Computed values

- CaAl2Si2-type BaCd2As2 (space group P-3m1, #164), antisite Cd on the As sublattice, in the growth limit that most favours this defect: r2SCAN+rVV10 with HSE06 band edges (remark: further charges may be stable) defect formation energy at the valence band maximum (q = +3) 1.38 eV, defect formation energy at the valence band maximum (q = +2) 1.40 eV, defect formation energy at the valence band maximum (q = +1) 1.65 eV, defect formation energy at the valence band maximum (q = 0) 2.14 eV
- Hf6InGaN (space group P3m1, #156): r2SCAN+SOC calculated bandgap 0.00 eV
- perovskite KTaO3 (110) grown on cubic ZnSe (110): r2SCAN+rVV10 work of interfacial separation 0.869 J m⁻², closest atomic contact across the interface 2.05 Å, dipole-induced potential shift at the interface -1.93 eV
- Ba2In2Se5 (space group Pna2_1, #33): r2SCAN+rVV10 mass per unit volume 5.19 g/cm^3, ΔE vs. competing phases 40 meV per atom, E_coh 4.06 eV per atom